Calculated properties

Task: estimate the r²SCAN+rVV10 with HSE06 band edges result for the point defect I$_{\mathrm{Te}}$ in InGa$_{2}$Te$_{3}$ [C2/m, No. 12] (Wyck. 4i, x/a = 0.47, y/b = 0, z/c = 0.68).
Answer: 300 K emission peak width (FWHM) for capture of a VBM hole by the -1 charge state 0.29 eV

Q: What does r²SCAN with HSE06 band edges give for the point defect As$_{\mathrm{Si}}$ in β-lutetium disilicate?
A: The 300 K emission peak width (FWHM) for capture of a VBM hole by the -1 charge state is 0.76 eV.

Task: estimate the r²SCAN+rVV10 with HSE06 band edges result for the point defect V$_{\mathrm{In}}$ in Ba$_{2}$BiInSe$_{5}$ [Cmc2$_{1}$, No. 36] (remark: further charges may be stable).
Answer: 300 K emission peak width (FWHM) for capture of a VBM hole by the -3 charge state 0.31 eV

Task: estimate the r²SCAN with HSE06 band edges result for the point defect Cl$_{\mathrm{O}}$ in scheelite-type strontium molybdate(VI) [I4$_{1}$/a, No. 88].
Answer: 300 K emission peak width (FWHM) for capture of a VBM hole by the 0 charge state 0.65 eV

Task: estimate the r²SCAN+rVV10 with HSE06 band edges result for Cd vacancy in CsYCdSe3 [Cmcm] (remark: further charges may be stable).
Answer: free-to-bound emission linewidth at room temperature (electron capture in charge state -1) 0.44 eV

Q: What does r²SCAN with HSE06 band edges give for the point defect F$_{\mathrm{O}}$ in BiMgVO$_{5}$ [P2$_{1}$/c, No. 14] (site multiplicity 4, Wyckoff letter e, coordinates 0.24 0.03 0.98) (remark: further charges may be stable)?
A: The 300 K emission peak width (FWHM) for capture of a VBM hole by the 0 charge state is 0.67 eV.

Task: estimate the r²SCAN+rVV10 with HSE06 band edges result for Se on Cd's site in CdSe [P63mc] (site 2a at 0 0 0) (remark: further charges may be stable).
Answer: free-to-bound emission linewidth at room temperature (electron capture in charge state +1) 0.40 eV

Task: estimate the r²SCAN with HSE06 band edges result for the point defect Be$_{\mathrm{B}}$ in Tb$_{3}$WO$_{6}$(BO$_{3}$) [P6$_{3}$, No. 173].
Answer: free-to-bound emission linewidth at room temperature (electron capture in charge state 0) 0.77 eV

Task: estimate the r²SCAN+rVV10 with HSE06 band edges result for the point defect Co$_{\mathrm{Mg}}$ in NiAs-type magnesium telluride [P6$_{3}$/mmc, No. 194].
Answer: 300 K emission peak width (FWHM) for capture of a VBM hole by the -1 charge state 0.28 eV

Q: What does r²SCAN with HSE06 band edges give for the point defect Zn$_{\mathrm{Ga}}$ in beta-gallium sesquioxide (Wyck. 4i, x/a = 0.09, y/b = 0, z/c = 0.29) (remark: further charges may be stable)?
A: The free-to-bound emission linewidth at room temperature (electron capture in charge state 0) is 0.64 eV.

Task: estimate the r²SCAN with HSE06 band edges result for the point defect Bi$_{\mathrm{i}}$ in BiVO$_{4}$ (bismuth vanadium tetraoxide) [Pbcn, No. 60].
Answer: free-to-bound emission linewidth at room temperature (electron capture in charge state +5) 0.59 eV

Task: estimate the r²SCAN with HSE06 band edges result for the point defect V$_{\mathrm{O}}$ in La$_{2}$Ti$_{2}$O$_{5}$S$_{2}$ [I4/mmm, No. 139] (on the 8g position, fractional coordinates 0, 0.5, 0.09) (remark: further charges may be stable; By its imaginary polar vibration the perfect crystal would distort at 0 K, and these numbers are for the undistorted form).
Answer: 300 K emission peak width (FWHM) for capture of a VBM hole by the +1 charge state 0.54 eV

Q: What does r²SCAN with HSE06 band edges give for Cr on Lu's site in scheelite-type LuVO4 [I41/a]?
A: The free-to-bound emission linewidth at room temperature (electron capture in charge state +1) is 0.65 eV.

Task: estimate the r²SCAN+rVV10 with HSE06 band edges result for the point defect Co$_{\mathrm{Mg}}$ in ordered Mg$_{0.25}$Cd$_{0.75}$Te [I-42m, No. 121].
Answer: 300 K emission peak width (FWHM) for capture of a VBM hole by the -1 charge state 0.23 eV

Task: estimate the r²SCAN with HSE06 band edges result for Ni on Ga's site in HgGa4P4Se [R3m] (site 3a at 0 0 0.59).
Answer: 300 K emission peak width (FWHM) for capture of a VBM hole by the -2 charge state 0.25 eV

Q: What does r²SCAN with HSE06 band edges give for the point defect Mg$_{\mathrm{Pr}}$ in LiPrO$_{2}$ [P2$_{1}$/c, No. 14]?
A: The free-to-bound emission linewidth at room temperature (electron capture in charge state 0) is 0.71 eV.

Q: What does r²SCAN with HSE06 band edges give for the point defect V$_{\mathrm{S}}$ in ordered ZnSe$_{0.25}$S$_{0.75}$ [R3m, No. 160] (crystallographic site 3a located at 0, 0, 0.56) (remark: further charges may be stable)?
A: The 300 K emission peak width (FWHM) for capture of a VBM hole by the +1 charge state is 0.56 eV.

Task: estimate the r²SCAN with HSE06 band edges result for the point defect Li$_{\mathrm{Sr}}$ in delta′-strontium metasilicate (site multiplicity 4, Wyckoff letter e, coordinates 0.22 0.1 0.13) (remark: further charges may be stable).
Answer: free-to-bound emission linewidth at room temperature (electron capture in charge state 0) 0.84 eV

Task: estimate the r²SCAN with HSE06 band edges result for the point defect V$_{\mathrm{Zn}}$ in Mg$_{5}$ZnO$_{6}$ [C2/m, No. 12] (remark: further charges may be stable).
Answer: free-to-bound emission linewidth at room temperature (electron capture in charge state -1) 0.72 eV

Q: What does r²SCAN with HSE06 band edges give for Co on Mg's site in Ba3MgNb2O9 [P-3m1] (remark: further charges may be stable)?
A: The free-to-bound emission linewidth at room temperature (electron capture in charge state +1) is 0.60 eV.

Q: What does r²SCAN with HSE06 band edges give for the point defect Li$_{\mathrm{Ca}}$ in olivine-type dicalcium germanate (crystallographic site 4a located at 0, 0, 0) (remark: further charges may be stable)?
A: The free-to-bound emission linewidth at room temperature (electron capture in charge state 0) is 0.69 eV.

Q: What does r²SCAN with HSE06 band edges give for the point defect H$_{\mathrm{i}}$ in Ca$_{6}$SnO$_{8}$ [Fm-3m, No. 225]?
A: The 300 K emission peak width (FWHM) for capture of a VBM hole by the -1 charge state is 0.64 eV.

Task: estimate the r²SCAN with HSE06 band edges result for the point defect Zr$_{\mathrm{La}}$ in La$_{2}$Zr$_{2}$O$_{7}$ (lanthanum zirconium oxide) [C2/m, No. 12] (remark: further charges may be stable).
Answer: 300 K emission peak width (FWHM) for capture of a VBM hole by the 0 charge state 0.69 eV

Task: estimate the r²SCAN+rVV10 with HSE06 band edges result for the point defect Ti$_{\mathrm{Al}}$ in Al$_{2}$Se$_{3}$ (dialuminum triselenide) [Cc, No. 9] (crystallographic site 4a located at 0.03, 0.25, 0.5).
Answer: free-to-bound emission linewidth at room temperature (electron capture in charge state +1) 0.32 eV